Simulation summary

When Hf3GeO8 (space group I-42m) is calculated with r²SCAN, the C11 is 402 GPa, the C12 is 217 GPa, the C13 is 123 GPa, the C33 is 356 GPa, the C44 is 17.1 GPa and the C66 is 98.2 GPa.
We ran r²SCAN on CaNa3B5O10 (space group P-1) and found that its C45 is 6.5 GPa, its C46 is 4.9 GPa and its C56 is 0.2 GPa.
We ran r²SCAN on cubic ReO3 (space group Pm-3m) and found that its C11 is 686 GPa, its C12 is 57.8 GPa and its C44 is 74.8 GPa. Experimentally, it has a C11 of 570 GPa (ReO3 type, single crystal, 303 K, free vibration resonance), a C12 of 7 GPa (ReO3 type, single crystal, 303 K, free vibration resonance) and a C44 of 68 GPa (ReO3 type, single crystal, 303 K, free vibration resonance).
We ran r²SCAN on YCuZn2 (space group Cmcm) and found that its C44 is 31.4 GPa, its C55 is 71.0 GPa and its C66 is 20.3 GPa.
We ran r²SCAN on Cu3Pt2Pd4 (space group C2/m) and found that its C11 is 291 GPa, its C12 is 151 GPa, its C13 is 143 GPa, its C22 is 299 GPa, its C23 is 158 GPa and its C33 is 247 GPa.
When AuAgHf4N2 (space group Amm2) is calculated with r²SCAN, the C44 is 38.9 GPa, the C55 is 108 GPa and the C66 is 105 GPa.
We ran r²SCAN on CoSbP (space group P2_1/c) and found that its C11 is 284 GPa, its C12 is 55.7 GPa, its C13 is 65.7 GPa, its C22 is 326 GPa, its C23 is 50.7 GPa and its C33 is 283 GPa.
When C15H16O2S (space group P-1) is calculated with r2SCAN+rVV10, the C11 is 17.1 GPa, the C12 is 6.0 GPa, the C13 is 5.5 GPa, the C22 is 29.6 GPa, the C23 is 6.9 GPa and the C33 is 28.5 GPa.
We ran r²SCAN on Pd5ScTe (space group P4/mmm) and found that its C11 is 176 GPa, its C12 is 105 GPa, its C13 is 125 GPa, its C33 is 165 GPa, its C44 is 62.8 GPa and its C66 is 56.1 GPa.
When SnPdY (space group Pnma) is calculated with r²SCAN, the C44 is 45.5 GPa, the C55 is 43.3 GPa and the C66 is 38.7 GPa.
We ran r²SCAN on Zn3Al2S6 (space group R3) and found that its C15 is -0.1 GPa.
We ran r²SCAN on La3ON2 (space group Immm) and found that its C11 is 226 GPa, its C12 is 80.1 GPa, its C13 is 93.2 GPa, its C22 is 238 GPa, its C23 is 78.7 GPa and its C33 is 221 GPa.
When ZnNiMn (space group Imm2) is calculated with r²SCAN, the C11 is 183 GPa, the C12 is 136 GPa, the C13 is 82.9 GPa, the C22 is 168 GPa, the C23 is 129 GPa and the C33 is 179 GPa.
We ran r²SCAN on CrCuSrSe3 (space group P2_1/m) and found that its C44 is 32.7 GPa, its C55 is 26.8 GPa, its C66 is 45.2 GPa, its C15 is -8.3 GPa, its C25 is -3.0 GPa and its C35 is 8.9 GPa.
When YInAs2O8 (space group I-4m2) is calculated with r²SCAN, the C11 is 237 GPa, the C12 is 44.3 GPa, the C13 is 106 GPa, the C33 is 342 GPa, the C44 is 66.6 GPa and the C66 is 21.8 GPa.
When InKS2 (space group C2/c) is calculated with r2SCAN+rVV10, the C44 is 2.9 GPa, the C55 is 3.3 GPa, the C66 is 24.8 GPa, the C15 is -1.9 GPa, the C25 is -1.6 GPa and the C35 is -4.0 GPa.
We ran r²SCAN on In2Au8Ge (space group Immm) and found that its C44 is 22.0 GPa, its C55 is 28.8 GPa and its C66 is 13.9 GPa.
We ran r2SCAN+U on angelellite (Fe4O11As2) and found that its C44 is 64.8 GPa, its C55 is 71.1 GPa, its C66 is 58.6 GPa, its C14 is 8.4 GPa, its C15 is -8.2 GPa and its C16 is -5.4 GPa.
When C22H34MnN6O12 (space group P-1) is calculated with r2SCAN+rVV10, the C11 is 33.5 GPa, the C12 is 15.3 GPa, the C13 is 14.7 GPa, the C22 is 29.7 GPa, the C23 is 18.1 GPa and the C33 is 59.5 GPa.
When CuK2F4 (space group Cmce) is calculated with r²SCAN, the C44 is 29.2 GPa, the C55 is 15.3 GPa and the C66 is 15.3 GPa.
When Sc2S3 (space group R-3) is calculated with r²SCAN, the C15 is 0.9 GPa.
We ran r2SCAN+rVV10 on GaZr2Te4 (space group C2/m) and found that its C11 is 35.4 GPa, its C12 is 16.2 GPa, its C13 is 15.8 GPa, its C22 is 73.8 GPa, its C23 is 18.7 GPa and its C33 is 65.4 GPa.
When Sn2ZrSc3 (space group P-4m2) is calculated with r²SCAN, the C11 is 111 GPa, the C12 is 69.8 GPa, the C13 is 42.0 GPa, the C33 is 171 GPa, the C44 is 41.5 GPa and the C66 is 55.6 GPa.
We ran r²SCAN on Ga4Zn2Mg3 (space group C2/m) and found that its C44 is 22.7 GPa, its C55 is 23.8 GPa, its C66 is 21.9 GPa, its C15 is -15.7 GPa, its C25 is -8.2 GPa and its C35 is -0.9 GPa.